## trigonal TiSnO [P3m1]
PBEsol+DMFT results
Sommerfeld coefficient γ: 4.293 mJ/(mol K²)

## Ti2RhPdGa2 [P-6m2]
DFT-r2SCAN results
energy above the convex hull: 7 meV/atom
cohesive energy Ec: 4.83 eV atom⁻¹
density of states at the Fermi energy: 0.49 per eV per atom
Sommerfeld constant without mass enhancement: 6.96 mJ/(mol K²)
ρ: 8.35 g/cm3

## orthorhombic HgBeTe₂ [Pmc2₁]
r2SCAN+rVV10 results
heat capacity Cv at 50 K: 43.2 J/(mol K)
heat capacity Cv at 100 K: 65.6 J/(mol K)
heat capacity Cv at 200 K: 84.0 J/(mol K)
heat capacity Cv at 298 K: 91.2 J/(mol K)
heat capacity Cv at 600 K: 97.6 J/(mol K)
heat capacity Cv at 1000 K: 98.8 J/(mol K)

## W–Y–Pd–Al metallic glass (51 at.% W, 20 at.% Y, 17 at.% Pd and 12 at.% Al)
DFT-r2SCAN results
remark: a learned potential made the glass; the alloy has partly unmixed
DOS at EF: 0.65 per eV per atom
unrenormalised electronic heat capacity coefficient: 1.8 ×10⁻⁴ k_B/K per atom

## monoclinic KFeSe₂ [C2/c]
r2SCAN+rVV10 results
heat capacity Cv at 50 K: 41.6 J/(mol K)
heat capacity Cv at 100 K: 70.4 J/(mol K)
heat capacity Cv at 200 K: 89.6 J/(mol K)
heat capacity Cv at 298 K: 94.8 J/(mol K)
heat capacity Cv at 600 K: 98.4 J/(mol K)
heat capacity Cv at 1000 K: 99.2 J/(mol K)

## Ru4CoNi3 [Imm2]
PBEsol+DMFT results
Sommerfeld coefficient γ: 37.952 mJ/(mol K²)

## tetragonal Ti₄Ir₅Zn [P4/mmm]
DFT-r2SCAN results
energy above the convex hull: 46 meV/atom
cohesive energy Ec: 6.43 eV atom⁻¹
density of states at the Fermi energy: 0.63 per eV per atom
Sommerfeld constant without mass enhancement: 14.7 mJ/(mol K²)
ρ: 13.83 g/cm3
formation enthalpy with spin-orbit coupling: -0.837 eV atom⁻¹

## monoclinic Ba₂Pd(PO₄)₂ [C2/m]
DFT-r2SCAN results
phonon entropy at 50 K: 27 J/(mol K)
phonon entropy at 100 K: 84 J/(mol K)
phonon entropy at 200 K: 188 J/(mol K)
phonon entropy at 298 K: 270 J/(mol K)
phonon entropy at 600 K: 451 J/(mol K)
phonon entropy at 1000 K: 603 J/(mol K)

## tetragonal LaCo₂B₂ [I4/mmm], 3 GPa
PBEsol+DMFT results
Sommerfeld coefficient γ: 5.720 mJ/(mol K²)

## tetragonal ZrFePt₂ [P4/mmm]
DFT-r2SCAN results
energy above the convex hull: 95 meV/atom
cohesive energy Ec: 6.20 eV atom⁻¹
density of states at the Fermi energy: 0.37 per eV per atom
Sommerfeld constant without mass enhancement: 3.52 mJ/(mol K²)
ρ: 14.23 g/cm3
formation enthalpy with spin-orbit coupling: -0.757 eV atom⁻¹

## hexagonal Ti₃Pd₃Si₂Ge [P6̄]
PBEsol+DMFT results
Sommerfeld coefficient γ: 7.803 mJ/(mol K²)

## orthorhombic Ac₄PtSe₃ [Cmmm]
r2SCAN+rVV10 results
energy above the convex hull: 14 meV/atom
cohesive energy Ec: 5.62 eV atom⁻¹
density of states at the Fermi energy: 0.62 per eV per atom
Sommerfeld constant without mass enhancement: 11.68 mJ/(mol K²)
ρ: 8.79 g/cm3
formation enthalpy with spin-orbit coupling: -1.907 eV atom⁻¹

## tetragonal SrCaCr₂O₈ [I4̄m2]
DFT-r2SCAN results
heat capacity Cv at 50 K: 47 J/(mol K)
heat capacity Cv at 100 K: 112 J/(mol K)
heat capacity Cv at 200 K: 182 J/(mol K)
heat capacity Cv at 298 K: 220 J/(mol K)
heat capacity Cv at 600 K: 270 J/(mol K)
heat capacity Cv at 1000 K: 287 J/(mol K)

## theta-TaN [P-6m2]
DFT-r2SCAN results
direction-averaged CLTE at room temperature: 4.181 10⁻⁶/K
average Grüneisen parameter at room temperature: 1.581
constant-pressure heat capacity at room temperature: 37.40 J/(mol K)
entropy at 298.15 K: 34.12 J/(mol K)
measured: TaN (phase not stated): linear thermal expansion coefficient 3.6 10⁻⁶/K (300 to 973 K), standard entropy 42.7 J/(mol K) (298 K); TaN (ε, hexagonal, P-62m): heat capacity 41 J/(mol K)

## rhombohedral K₄HgP₂ [R3̄m]
r2SCAN+rVV10 results
heat capacity Cv at 50 K: 82.6 J/(mol K)
heat capacity Cv at 100 K: 133.0 J/(mol K)
heat capacity Cv at 200 K: 160.3 J/(mol K)
heat capacity Cv at 298 K: 168.0 J/(mol K)
heat capacity Cv at 600 K: 172.9 J/(mol K)
heat capacity Cv at 1000 K: 173.6 J/(mol K)

## IrCo5Ag2 [Amm2], -0.5% uniaxial strain along [001]
PBEsol+DMFT results
Sommerfeld coefficient γ: 249.36 mJ/(mol K²)

## V5CrFe4 [P4/mmm]
DFT-r2SCAN results
energy above the convex hull: 26 meV/atom
cohesive energy Ec: 4.62 eV atom⁻¹
density of states at the Fermi energy: 0.58 per eV per atom
Sommerfeld constant without mass enhancement: 13.6 mJ/(mol K²)
ρ: 6.88 g/cm3

## Mn6Ge2B [P-62m]
DFT-r2SCAN results
energy above the convex hull: 21 meV/atom
cohesive energy Ec: 3.92 eV atom⁻¹
density of states at the Fermi energy: 0.47 per eV per atom
Sommerfeld constant without mass enhancement: 10.08 mJ/(mol K²)
ρ: 7.01 g/cm3

## rhombohedral Pt₃Au₂Ga₂ [R3̄m]
DFT-r2SCAN results
energy above the convex hull: 108 meV/atom
cohesive energy Ec: 4.57 eV atom⁻¹
density of states at the Fermi energy: 0.40 per eV per atom
Sommerfeld constant without mass enhancement: 6.65 mJ/(mol K²)
ρ: 16.05 g/cm3
formation enthalpy with spin-orbit coupling: -0.319 eV atom⁻¹

## monoclinic La₂Mn₂CSi₂ [C2/m]
PBEsol+DMFT results
Sommerfeld coefficient γ: 16.422 mJ/(mol K²)

## orthorhombic Hf₂NbC₂N [Imm2]
PBEsol+DMFT results
Sommerfeld coefficient γ: 4.302 mJ/(mol K²)

## rhombohedral Sc₂SbAs [R3̄m]
DFT-r2SCAN results
lowest zone-center optical phonon frequency (negative if imaginary): 138.7 cm^-1
direction-averaged CLTE at room temperature: 10.52 10⁻⁶/K
basal-plane linear expansion coefficient α⊥ at room temperature: 10.58 10⁻⁶/K
linear expansion coefficient α∥c at room temperature: 10.41 10⁻⁶/K
average Grüneisen parameter at room temperature: 1.474
constant-pressure heat capacity at room temperature: 95.84 J/(mol K)

## orthorhombic Ag₅AuGa₂ [Immm]
DFT-r2SCAN results
energy above the convex hull: 79 meV/atom
cohesive energy Ec: 2.94 eV atom⁻¹
density of states at the Fermi energy: 0.29 per eV per atom
Sommerfeld constant without mass enhancement: 5.44 mJ/(mol K²)
ρ: 10.68 g/cm3
formation enthalpy with spin-orbit coupling: -0.005 eV atom⁻¹

## tetragonal Ti₃NbPt₁₂ [P4/mmm]
DFT-r2SCAN results
energy above the convex hull: 41 meV/atom
cohesive energy Ec: 6.37 eV atom⁻¹
density of states at the Fermi energy: 0.54 per eV per atom
Sommerfeld constant without mass enhancement: 20.3 mJ/(mol K²)
ρ: 17.56 g/cm3
formation enthalpy with spin-orbit coupling: -0.811 eV atom⁻¹